First-principles data

Within DFT-r2SCAN, YSc3Pd4 [P4/mmm] (remark: metallic, and in good metals electrons carry most of the heat) is found to have a carrier thermal conductivity at 300 K according to the Wiedemann–Franz law of 53 W/m·K, a Pugh's ratio B/G of 3.13, a longitudinal sound velocity of 4.75 km/s, a transverse acoustic velocity of 2.25 km/s, a Debye velocity of 2.53 km/s, a Θ<sub>D</sub> of 284 K and a κ<sub>min</sub> of 0.73 W/m·K.